First-principles data

With LDA, we obtain for monoclinic gallium(II) selenide (GaSe) (#12) a volume of the conventional unit cell of 558.3 Å³ and a number of atoms in the cell of 24.

Calculations on cubic OsSrK₂O₆ (#225) with r2SCAN yield a volume of the conventional unit cell (40 atoms) of 630.9 Å³ and a volume per atom of 15.77 Å³.

With PBEsol, we obtain for trigonal Hf₂NaN₃ (#164) a volume of the conventional unit cell (6 atoms) of 74.64 Å³.

Calculations on orthorhombic Mo₁₁Ta₁₂BeO₄₈ (#42) with r²SCAN+U yield a volume of the conventional unit cell of 3413 Å³, a number of formula units Z of 4 and a volume per atom of 11.85 Å³.

With HSE06, we obtain for orthorhombic SnZnO₂ (#61) a volume of the conventional unit cell of 531.2 Å³, a number of atoms in the cell of 32 and a volume per atom of 16.60 Å³.

With PBEsol, we obtain for SrSnV2O8 (P-3m1) a volume of the conventional unit cell (Z = 1) of 184.1 Å³.

Calculations on cubic GeCo (#221) with PBE yield a volume of the conventional unit cell (Z = 1) of 25.11 Å³.

With HSEsol, we obtain for Cd2GeS4 (I-4) a volume of the conventional unit cell (14 atoms) of 324.0 Å³ and a volume per atom of 23.14 Å³.

Calculations on rhombohedral CuIr₂Sc₄ (#166) with r2SCAN yield a volume of the conventional unit cell (hexagonal axes) of 391.4 Å³, a number of formula units Z of 3 and a volume per atom of 18.64 Å³.

With PBE, we obtain for trigonal Mg₂SrP₂ (#164) a volume of the conventional unit cell of 117.0 Å³ and a number of formula units Z of 1.

With SevenNet-l3i5 (machine-learned potential), we obtain for monoclinic Cr₅Te₃S₅ (#8) a volume of the conventional unit cell (Z = 2) of 511.8 Å³ and a volume per atom of 19.69 Å³.

With r2SCAN, we obtain for rhombohedral Zn₂Be₃Ni (#166) a volume of the conventional unit cell (hexagonal axes) of 182.0 Å³ and a number of formula units Z of 3.